Calculated properties

## junction between GaAs0.3125P0.5Sb0.1875 and GaP0.9375Sb0.0625, (001) orientation, at the in-plane lattice constant of GaAs
HSE06 with spin–orbit coupling results
conduction band offset (GaP0.9375Sb0.0625 relative to GaAs0.3125P0.5Sb0.1875): -0.205 eV
valence band offset (GaAs0.3125P0.5Sb0.1875 relative to GaP0.9375Sb0.0625): 0.212 eV
calculated energy gap of GaAs0.3125P0.5Sb0.1875: 1.519 eV
calculated energy gap of GaP0.9375Sb0.0625: 1.526 eV

## Al4Nb3O14 in #2
DFT (r2SCAN) results
average volume per atom: 10.0 Å³ per atom

## monoclinic BaCO3
DFT-LDA results
formation energy per atom: -2.62 eV per atom
measured: BaCO3 (witherite, Pnma): formation enthalpy -2.5212 eV/atom (298 K)

## Ta2AlSi2 in #127
DFT (r2SCAN) results
shear modulus: 86.2 GPa
elastic modulus: 226 GPa

## BaMg3(CO3)4 in #155, La dopant on a Ba site
r²SCAN with HSE06 band edges results
remark: further charges may be stable
ZPL energy for hole capture by the -1 charge state: 4.98 eV
relaxation energy for hole capture in charge state -1: 1.73 eV
average phonon energy for hole capture in charge state -1: 103 meV
lower limit on the Huang–Rhys factor for hole capture by a center of charge -1: 16.8
emission peak energy for radiative hole capture in charge state -1: 3.25 eV

## Na4Mg2Sn6B9N9Se16 in #156
hybrid DFT (HSE06) results
calculated band gap: 0.47 eV

## Ba5AgIn4 in P4/mmm
DFT (r2SCAN) results
Fermi-level DOS projected onto Ba 5d orbitals (per eV per Ba atom): 0.57
Fermi-level DOS projected onto Ag 4d orbitals (per eV per Ag atom): 0.018
Fermi-level DOS projected onto In 5s orbitals (per eV per In atom): 0.041
Fermi-level DOS projected onto In 5p orbitals (per eV per In atom): 0.71

## Sb6O13 in #11
DFT (r2SCAN) results
mean Bader effective charge QB of Sb: 2.77 e
mean Bader effective charge QB of O: -1.28 e